Calculated properties

Task: estimate the DFT-r2SCAN result for TlSrN3O6 (No. 8).
Answer: total spin moment per formula unit 0.00 μB

Q: What does DFT-r2SCAN give for Y3As2S (No. 71)?
A: The M_tot is 0.00 μB per formula unit.

Q: What does DFT-r2SCAN give for ScAuGd2O6 (No. 2)?
A: The total magnetic moment per formula unit is 0.00 μB.

Task: estimate the DFT-PBE result for Mn2VP12 (No. 15) (remark: another spin order may be lower).
Answer: magnetic moment 0.99 μB/formula unit